Calculated properties

r²SCAN gives Na2BaMgI6 in Pc a unit-cell volume of 752.2 Å³ and a number of formula units Z of 2.
HISS gives FeRhPt4 in Amm2 (remark: doubtful) a unit cell volume of 177.0 Å³ and a number of atoms in the cell of 12.
OFR2 gives triclinic Zn<sub>2</sub>Cd<sub>2</sub>SeS<sub>3</sub> in P1, No. 1 a volume of the conventional unit cell of 175.3 Å³, a number of formula units Z of 1 and a volume per atom of 21.91 Å³.
LDA gives trigonal Hg<sub>3</sub>InGa<sub>2</sub>Te<sub>3</sub>I<sub>3</sub> in P31m, No. 157 a unit cell volume (12 atoms) of 374.7 Å³ and a volume per atom of 31.22 Å³.
WC predicts that tetragonal Na<sub>2</sub>CuAsTe<sub>4</sub> in I-42m, No. 121 has a unit cell volume (16 atoms) of 525.0 Å³ and a volume per atom of 32.81 Å³.
r²SCAN predicts that chalcopyrite copper gallium telluride in I-42d, No. 122 has a cell volume of 437.3 Å³ and a number of atoms in the cell of 16.
GGA-PBE gives wurtzite magnesium oxide a unit cell volume (4 atoms) of 48.56 Å³.
r2SCAN+rVV10 gives cubic Mg<sub>3</sub>ZnTe<sub>4</sub> in P-43m, No. 215 a cell volume of 256.3 Å³ and a number of formula units Z of 1.
r²SCAN predicts that cubic NbRh<sub>2</sub> in Fd-3m, No. 227 has a cell volume (24 atoms) of 370.5 Å³.
r²SCAN predicts that orthorhombic Pb<sub>3</sub>Hg<sub>3</sub>STe<sub>5</sub> in Pmmm, No. 47 has a unit-cell volume of 364.6 Å³, a number of atoms in the cell of 12 and a volume per atom of 30.38 Å³.
r²SCAN predicts that tetragonal CsRbCdZrO<sub>4</sub> in I-4, No. 82 has a unit-cell volume of 340.4 Å³ and a number of atoms in the cell of 16.
SevenNet-0 (machine-learned potential) gives beta-molybdenum disilicide a unit cell volume (Z = 3) of 122.0 Å³.